* orthorhombic DyCrO3, for T = 600 K: r2SCAN+U phonon frequency at 50% of cumulative κ_lat (grain size 100 nm) 73 cm^-1, phonon frequency at 90% of cumulative κ_lat (grain size 100 nm) 300 cm^-1
* Li2PdO2 (space group Immm), at 300 K: r2SCAN phonon frequency at 50% of cumulative κ_lat (grain size 100 nm) 126 cm^-1, phonon frequency at 90% of cumulative κ_lat (grain size 100 nm) 262 cm^-1
* SrGa2Si2O8 feldspar, for T = 300 K: r2SCAN phonon frequency at 50% of cumulative κ_lat (grain size 100 nm) 52 cm^-1, phonon frequency at 90% of cumulative κ_lat (grain size 100 nm) 212 cm^-1
* ErCu3O2(SeO3)2Cl francisite, for T = 300 K: r2SCAN phonon frequency at 50% of cumulative κ_lat (grain size 100 nm) 90 cm^-1, phonon frequency at 90% of cumulative κ_lat (grain size 100 nm) 330 cm^-1
* Eu3As2S8 (space group R-3c), at 300 K: r2SCAN+rVV10 phonon frequency at 50% of cumulative κ_lat (grain size 100 nm) 36 cm^-1, phonon frequency at 90% of cumulative κ_lat (grain size 100 nm) 165 cm^-1
* LaScGe2O7 (space group C2), for T = 300 K: r2SCAN phonon frequency at 50% of cumulative κ_lat (grain size 100 nm) 79 cm^-1, phonon frequency at 90% of cumulative κ_lat (grain size 100 nm) 309 cm^-1
* Sr2MnN3 (space group P-1), for T = 300 K: r2SCAN phonon frequency at 50% of cumulative κ_lat (grain size 100 nm) 72 cm^-1, phonon frequency at 90% of cumulative κ_lat (grain size 100 nm) 187 cm^-1
* Ba3FeUS6 (space group R-3c), for T = 600 K: r2SCAN+rVV10 phonon frequency at 50% of cumulative κ_lat (grain size 100 nm) 38 cm^-1, phonon frequency at 90% of cumulative κ_lat (grain size 100 nm) 128 cm^-1
* LaYTe3 (space group Cmcm), for T = 300 K: r2SCAN+rVV10 phonon frequency at 50% of cumulative κ_lat (grain size 100 nm) 63 cm^-1, phonon frequency at 90% of cumulative κ_lat (grain size 100 nm) 142 cm^-1
* Y2CoGeO6 (space group P21/c), for T = 300 K: r2SCAN+U phonon frequency at 50% of cumulative κ_lat (grain size 100 nm) 88 cm^-1, phonon frequency at 90% of cumulative κ_lat (grain size 100 nm) 257 cm^-1
* Ba2Zn7F18 (space group P-1), for T = 300 K: r2SCAN phonon frequency at 50% of cumulative κ_lat (grain size 100 nm) 49 cm^-1, phonon frequency at 90% of cumulative κ_lat (grain size 100 nm) 177 cm^-1
* BaNiP2O7 (space group P-1), for T = 600 K: r2SCAN+U phonon frequency at 50% of cumulative κ_lat (grain size 100 nm) 59 cm^-1, phonon frequency at 90% of cumulative κ_lat (grain size 100 nm) 387 cm^-1